Q: What does PBEsol + spin-orbit coupling give for GaTa2C MAX phase (P63/mmc, no. 194)?
A: The resistivity rise at 300 K is 0.39 % per K, the resistivity at 77 K is 3.0 μΩ cm, the resistivity of 8nm wire along best of three axes at 300 K is 25 μΩ cm, the current weighted mean free path at 300 K is 7.2 nm, the Drude lifetime at 300 K is 11 fs and the electronic thermal conductivity by Wiedemann Franz at 300 K is 36 W/(m K).

Task: estimate the DFT-r2SCAN result for Zr2Al4C5 (zirconium aluminum carbide) (R-3m, no. 166).
Answer: resistivity rise at 300 K 0.48 % per K, resistivity at 77 K 4.1 μΩ cm, resistivity of 8nm wire along best of three axes at 300 K 72 μΩ cm, current weighted mean free path at 300 K 7.8 nm, Drude lifetime at 300 K 16 fs and electronic thermal conductivity by Wiedemann Franz at 300 K 13 W/(m K)